Compound & Theory & Remark & Cahill minimum lattice thermal conductivity at 300 K [W/(m K)] & High-temperature amorphous limit of thermal conductivity (Cahill–Pohl) [W/(m K)] & Compressional wave velocity [km s⁻¹] & Transverse elastic wave velocity [km s⁻¹] \\
\hline
amorphous Hf$_{21}$Sc$_{9.7}$Si$_{6.9}$Al$_{2.8}$O$_{29.8}$N$_{29.8}$ & r2SCAN+rVV10 & a learned potential made the glass & 1.0 & 1.2 & 5.37 & 2.85 \\
amorphous antimony-selenium-sulfur (40 at.% Sb, 55 at.% Se and 5 at.% S) & r2SCAN+rVV10 & a learned potential made the glass; its conductivities tend to be high & 0.26 & 0.26 & 2.23 & 1.17 \\
amorphous arsenic-antimony-selenium (19 at.% As, 42 at.% Sb and 39 at.% Se) & r2SCAN+rVV10 & a learned potential made the glass; its conductivities tend to be high & 0.29 & 0.30 & 2.43 & 1.33 \\
amorphous Sb40Se52Te8 & r2SCAN+rVV10 & a learned potential made the glass; its conductivities tend to be high & 0.25 & 0.25 & 2.20 & 1.16 \\
amorphous SiN$_{0.22}$ (2.577 g/cm3) & r2SCAN+rVV10 & a learned potential made the glass & 1.2 & 1.5 & 8.28 & 4.71 \\
amorphous Zr$_{20.3}$Si$_{13}$O$_{66.7}$ & r2SCAN+rVV10 & a learned potential made the glass & 1.0 & 1.2 & 5.68 & 3.08 \\
amorphous C:H (9 at.% H, 2.375 g/cm3) & r2SCAN+rVV10 & a learned potential made the glass & 1.9 & 3.8 & 12.4 & 7.23 \\
amorphous Zn$_{2}$SnO$_{4}$ & r2SCAN+rVV10 & a learned potential made the glass & 0.98 & 1.1 & 5.30 & 2.64 \\